Simulation summary

We ran DD-RSH-CAM with spin-orbit coupling on orthorhombic Na2Rb3SiP3 in Cmce and found that its calculated DD-RSH-CAM minimum direct gap minus fundamental gap is 0.19 eV.
We ran r2SCAN+rVV10 shifted to the HSE06 gap on triclinic C12H14N2O4Zn in P-1 and found that its refractive index at 589 nm in a direction 31° from the a axis is 1.54, its refractive index at 589 nm in a direction 39° from the b axis is 1.91 and its refractive index at 589 nm in a direction 59° from the a axis is 2.59.
When tetragonal Ni2PtPdGeSi in P4mm (under uniaxial strain of -2.4% in the [110] direction, other dimensions fixed) is calculated with DFT (PBEsol) (remark: without LO-TO splitting), the highest Γ-point phonon frequency is 428 cm^-1.
When trigonal Sc2BAlN4 in P3m1 is calculated with r2SCAN meta-GGA, the wavenumber of the lowest-lying optical phonon at the Brillouin zone centre (negative if imaginary) is -225.4 cm^-1.
When orthorhombic tungsten aluminum oxide WAlO4 in Cmmm ((010)-plane biaxial strain: +3.6%) is calculated with DFT (PBEsol), the wavenumber of the lowest-lying optical phonon at the Brillouin zone centre (negative if imaginary) is 47.78 cm^-1.
We ran HSE06 hybrid DFT on Ti3TaIn2 in P-3m1 and found that its elastic constant C33 is 239.5 GPa, its elastic constant C44 is 65.35 GPa, its VRH Poisson's ratio is 0.310, its longitudinal sound velocity v_l (polycrystalline) is 4.960 km/s, its transverse wave speed c_T in a polycrystalline solid is 2.602 km/s and its Debye temperature from elastic wave velocities is 329.5 K.
When a neutral W vacancy (next to 6 Se) in W3VS4Se4 in P3m1 (36-atom cell, from the pure elements) is calculated with r2SCAN+D3(BJ), the E_f is 5.2 eV.
When orthorhombic lanthanum tin germanide La5Sn2Ge2 in Cmce is calculated with r2SCAN meta-GGA, the total spin moment M_spin with spin–orbit coupling (SOC) is 0.93 μB per formula unit.